DFT results

When Ge3P4 [No. 159] is calculated with SevenNet-l3i5 (machine-learned potential), the unit-cell volume is 621.0 Å³ and the number of formula units Z is 4.
We ran PET-OMat-S (machine-learned potential) on HfZrIn6 [No. 107] and found that its cell volume is 366.9 Å³ and its number of formula units Z is 2.
When ZrMo8O26 [P-1] is calculated with rev-vdW-DF2, the cell volume V (Z = 1) is 500.9 Å³.
When TlBF4 (thallium(I) tetrafluoroborate) [No. 225] is calculated with r2SCAN meta-GGA, the unit-cell volume (48 atoms) is 889.0 Å³ and the volume per atom is 18.52 Å³.
When InGe2TaTe8 [No. 8] is calculated with rev-vdW-DF2, the volume of the unit cell (Z = 2) is 739.6 Å³ and the volume per atom is 30.82 Å³.
We ran r2SCAN meta-GGA on LiBaPdPb2 [No. 129] and found that its volume of the conventional unit cell is 273.2 Å³ and its number of formula units Z is 2.
When Li3Te2 [No. 5] is calculated with r2SCAN meta-GGA, the unit cell volume (80 atoms) is 1966 Å³.
We ran HSE06 hybrid DFT on ZrPdGa [No. 194] and found that its unit cell volume (6 atoms) is 101.9 Å³.
When Hf2B3 [No. 63] is calculated with GGA-PBEsol, the volume of the unit cell (Z = 4) is 217.7 Å³.
We ran GGA-PBE on AgIn [No. 164] and found that its unit cell volume (Z = 2) is 88.69 Å³.
When Sr3In11 [No. 71] is calculated with r2SCAN+rVV10, the unit-cell volume is 780.4 Å³ and the number of formula units Z is 2.
When RbBi2 [No. 227] is calculated with revPBE+D3, the volume of the unit cell (24 atoms) is 861.8 Å³.
We ran r2SCAN meta-GGA on Zr2Ru4PbSn [No. 123] and found that its unit-cell volume (Z = 1) is 135.7 Å³.
We ran GGA-PBEsol on Sc3AgGa2 [No. 123] and found that its unit cell volume is 111.4 Å³, its number of atoms in the cell is 6 and its volume per atom is 18.57 Å³.
We ran r2SCAN meta-GGA on Cu2Ga2TeSe3 [C2] and found that its cell volume V (16 atoms) is 370.1 Å³.
When Zr2Al4C5 [No. 166] is calculated with r2SCAN meta-GGA, the unit-cell volume (hexagonal axes) is 396.7 Å³ and the number of atoms in the cell is 33.
When Mg2Cd3S4Se [No. 44] is calculated with r2SCAN meta-GGA, the conventional cell volume is 498.7 Å³ and the number of formula units Z is 2.
When ordered Cs0.5Rb0.5LuSe2 [No. 1] is calculated with GGA-PBE, the cell volume is 742.2 Å³ and the number of atoms in the cell is 24.
When WSe2 (tungsten diselenide) [No. 187] is calculated with r2SCAN+rVV10, the volume of the conventional unit cell (3 atoms) is 67.65 Å³.
We ran r2SCAN+rVV10 on CaPb2As2 [No. 166] and found that its conventional cell volume (hexagonal axes) is 426.3 Å³ and its number of atoms in the cell is 15.
When CoFeO3 [No. 148] is calculated with GGA-PBE, the volume of the conventional unit cell (hexagonal axes) is 284.7 Å³, the number of formula units Z is 6 and the volume per atom is 9.490 Å³.
We ran SevenNet-l3i5 (machine-learned potential) on Lu2VAsO8 [No. 119] and found that its unit cell volume (Z = 2) is 311.3 Å³.
When Pr2CuGaO6 [No. 14] is calculated with r2SCAN meta-GGA, the volume of the conventional unit cell is 232.8 Å³ and the number of formula units Z is 2.
When orthorhombic copper germanate is calculated with HSE06+D3, the volume of the conventional unit cell is 117.8 Å³ and the number of atoms in the cell is 10.